crystal & symmetry & theory & result \\
\hline
Sr2Pt2GaGe & P4mm & hybrid DFT (HSE06) & unit cell volume 146.7 Å³; number of atoms in the cell 6 \\
ZnCdSn2Sb4 & I-4 & DFT (r2SCAN) & unit cell volume 532.1 Å³; number of formula units Z 2 \\
NiTa2O6 & R3 & r2SCAN+U & unit cell volume (hexagonal axes) 324.0 Å³; number of atoms in the cell 27 \\
TiMo & Cmme & DFT (r2SCAN) & unit cell volume (Z = 4) 130.1 Å³ \\